First-principles data

DFT (r2SCAN) predicts that Sr2CaAlO4F (Fmmm) has a constant-volume heat capacity at 50 K of 32.4 J/(mol K), a constant-volume heat capacity at 100 K of 90.0 J/(mol K), a constant-volume heat capacity at 200 K of 152.1 J/(mol K), a constant-volume heat capacity at 298 K of 181.8 J/(mol K), a constant-volume heat capacity at 600 K of 210.6 J/(mol K) and a constant-volume heat capacity at 1000 K of 219.6 J/(mol K).
DFT (r2SCAN) gives 2H-AlN a constant-volume heat capacity at 50 K of 0.8 J/(mol K), a constant-volume heat capacity at 100 K of 5.6 J/(mol K), a constant-volume heat capacity at 200 K of 19.0 J/(mol K), a constant-volume heat capacity at 298 K of 29.6 J/(mol K), a constant-volume heat capacity at 600 K of 43.0 J/(mol K) and a constant-volume heat capacity at 1000 K of 47.2 J/(mol K). Experimentally, it has a heat capacity of 29.2 J/(mol K).